Calculated properties

## hexagonal FeGe (P6/mmm), T/K = 300
DFT (r2SCAN) results
median heat-carrier MFP: 16 nm
median vg of heat-carrying phonons: 2.7 km/s
median heat-carrier lifetime: 6.1 ps

## cubic CrRh3 (Pm-3m), T/K = 600
DFT (r2SCAN) results
median heat-carrier MFP: 11 nm
median vg of heat-carrying phonons: 2.4 km/s
median heat-carrier lifetime: 5.4 ps

## orthorhombic PdPtS2 (Pmmm), T/K = 300
DFT (r2SCAN) results
median heat-carrier MFP: 150 nm
median vg of heat-carrying phonons: 2.7 km/s
median heat-carrier lifetime: 52 ps

## Li2CaHfF8 (I-4), at 600 K
DFT (r2SCAN) results
median heat-carrier MFP: 15 nm
median vg of heat-carrying phonons: 2.5 km/s
median heat-carrier lifetime: 5.3 ps

## β-CdP2, T/K = 300
DFT (r2SCAN) results
median heat-carrier MFP: 320 nm
median vg of heat-carrying phonons: 2.3 km/s
median heat-carrier lifetime: 100 ps

## orthorhombic YNbRh2Bi2 (Pmn21), T/K = 600
DFT (r2SCAN) results
median heat-carrier MFP: 29 nm
median vg of heat-carrying phonons: 2.1 km/s
median heat-carrier lifetime: 12 ps

## rhombohedral LiSr3OsO6 (R-3c), T/K = 300
DFT (r2SCAN) results
median heat-carrier MFP: 24 nm
median vg of heat-carrying phonons: 2.9 km/s
median heat-carrier lifetime: 6.4 ps

## monoclinic CrP3O9 (P21/c), T/K = 300
r2SCAN+U results
median heat-carrier MFP: 11 nm
median vg of heat-carrying phonons: 2.7 km/s
median heat-carrier lifetime: 4.0 ps